Calculated properties

r2SCAN meta-GGA run on Nb5Se4 in I4/m, copper dissolved at low concentration (remark: it replaces Se) finished: heat of solution at saturation = 1.05 eV, change of volume = -3.2 Å³ per solute atom
r²SCAN+rVV10 run on K2NaGaSb2 in Ibam finished: electron density of states mass = 1.5 m_e, effective density of conduction states at 300 K = 4.5e+19 per cm³, distance to the next conduction band = 1.20 eV, hole mass = 0.94 m_e, hole density of states mass = 1.4 m_e, effective density of valence states at 300 K = 4.1e+19 per cm³
r²SCAN+rVV10 run on C6H4Cl2CuN2 in P21/c finished: energy of formation = -0.09 eV/atom
r²SCAN+SOC run on Y4ZnGa3 in Pmm2, Li at the Ga position (Li(Ga)) (site 3 of 3), 1 in 12 (remark: doubtful: it includes the strain energy of another functional's geometry) finished: substitution energy = 2.04 eV
r2SCAN meta-GGA run on NaIrO3 in Cmcm finished: bulk modulus = 112 GPa
r2SCAN meta-GGA run on Ge6SnSe8, neutral Sn on the Se site (Sn(Se)) (next to 2 Ge and 1 Sn) in a sheet, 30-atom cell, from the pure elements (remark: doubtful: it includes the strain energy of another functional's geometry) finished: defect formation energy = 1.61 eV
r2SCAN meta-GGA run on Sr2YAsO6 in R-3 finished: mean Bader charge (Sr) = 1.62 e, mean Bader charge (Y) = 2.19 e, mean Bader charge (As) = 2.89 e, mean Bader charge (O) = -1.39 e
r²SCAN + spin-orbit coupling run on BaHf(BO3)2 in R-3c, free carriers (electrons) finished: Seebeck coefficient at 900 K (doping 1e+18 per cm³) = -674 μV/K, Seebeck coefficient at 900 K (doping 1e+19 per cm³) = -476 μV/K, Seebeck coefficient at 900 K (doping 1e+20 per cm³) = -281 μV/K, Seebeck coefficient at 900 K (doping 1e+21 per cm³) = -116 μV/K
r²SCAN+rVV10 run on Ca2Y3Te6 in C2/m finished: volume = 32.5 Å³/atom
r²SCAN with HSE06's shift run on amorphous Si29Ge26Se45 (remark: a learned potential made the glass) finished: refractive index at 1550 nm = 3.007
r²SCAN+rVV10 run on C15H11BrO2S in P-1 finished: elastic constant (C45) = 3.2 GPa, elastic constant (C46) = 1.9 GPa, elastic constant (C56) = 1.6 GPa
r²SCAN+U run on BeMnO2 in Pna21 finished: density = 4.17 g/cm³, energy above competing phases = 49 meV/atom